Simulation summary

Within r2SCAN+rVV10, without spin-orbit coupling, averaged at 300 K, over all directions, Tb₆IrI₁₀ in P1̄ is found to have a ⟨m_h*⟩ of 2.46 mₑ.